Simulation summary

According to r2SCAN, La3Pd5 [P-62m] has an E<sub>form</sub> of -0.87 eV per atom.
At the BEEF-vdW level, CoIrHf<sub>6</sub> [I4/mmm, #139] (remark: doubtful: it includes the strain energy of another functional's geometry) shows an E<sub>form</sub> of -0.33 eV per atom.
According to r²SCAN+rVV10, C19H13CoNO5 [No. 15] has an E<sub>form</sub> of -0.22 eV per atom.
According to r²SCAN+rVV10, C16H18Cl2O2Sn [P-1] has an E<sub>form</sub> of -0.20 eV per atom.
According to r2SCAN, Al<sub>4</sub>BeSc<sub>5</sub> [P4/mmm, #123] has an E<sub>form</sub> of -0.40 eV per atom.
At the r2SCAN level, Pt<sub>3</sub>La<sub>3</sub>Ge [C2/m, #12] shows an E<sub>form</sub> of -1.16 eV per atom.
At the PET-MAD-S 1.6 (machine-learned potential) level, PdPt<sub>5</sub>Te<sub>12</sub> [C2/m, #12] (remark: doubtful: it includes the strain energy of another functional's geometry) shows an E<sub>form</sub> of -0.41 eV per atom.
At the r2SCAN level, IrTe2 [C2/m] shows an E<sub>form</sub> of -0.34 eV per atom.
According to r²SCAN+rVV10, TcBaLi<sub>2</sub>Cl<sub>8</sub> [P-1, #2] has an E<sub>form</sub> of -1.86 eV per atom.
According to r2SCAN, Pd2AgAs [P4/mmm] has an E<sub>form</sub> of -0.17 eV per atom.
According to PBEsol, ordered W<sub>0.5</sub>Mo<sub>0.5</sub>Rh [Pmmm, #47] has an E<sub>form</sub> of -0.20 eV per atom.
At the MACE-MPA-0 (machine-learned potential) level, TaTi2 [Fd-3m] shows an E<sub>form</sub> of 0.23 eV per atom.
According to HSE06, Ga<sub>2</sub>CdTi [P4/mmm, #123] has an E<sub>form</sub> of -0.24 eV per atom.
At the r2SCAN level, Mo<sub>2</sub>ScB<sub>2</sub> [P4/mbm, #127] shows an E<sub>form</sub> of -0.46 eV per atom.
At the PET-OMat-S (machine-learned potential) level, Sc2TaV5Ru8 [I4/mmm] shows an E<sub>form</sub> of -0.33 eV per atom.
According to SCAN+rVV10, ordered Zn<sub>0.25</sub>Cd<sub>0.75</sub>Se [P-43m, #215] (remark: doubtful: it includes the strain energy of another functional's geometry) has an E<sub>form</sub> of -0.68 eV per atom.
According to PBEsol, ordered Cd<sub>0.8</sub>Zn<sub>0.2</sub>Te [R3m, #160] has an E<sub>form</sub> of -0.37 eV per atom.
According to r2SCAN, Au3AsSe4 [Pmn21] has an E<sub>form</sub> of 0.04 eV per atom.
According to r2SCAN, Ti<sub>2</sub>CaO<sub>5</sub> [Pmmn, #59] has an E<sub>form</sub> of -3.38 eV per atom.
According to r²SCAN+rVV10, Sn<sub>2</sub>TiSe<sub>6</sub> [C2/m, #12] has an E<sub>form</sub> of -0.68 eV per atom.
At the r2SCAN level, Ti5NbIn4 [P4/mmm] shows an E<sub>form</sub> of -0.17 eV per atom.
According to r²SCAN+rVV10, Er2Te5O13 [P-1] has an E<sub>form</sub> of -1.94 eV per atom.
According to HSE06, ordered Hf<sub>1.5</sub>Zr<sub>1.5</sub>AlC [Cm, #8] (remark: doubtful: it includes the strain energy of another functional's geometry) has an E<sub>form</sub> of -0.71 eV per atom.
At the N12 level, NaGeP [R3m, #160] shows an E<sub>form</sub> of -0.24 eV per atom.